{"formula": "IrNi3B2", "sg": "C2/m", "xc": "r2SCAN", "nearest-neighbour bond length d(Ni–B) [Å]": 1.97, "nearest-neighbour bond length d(Ir–B) [Å]": 2.07}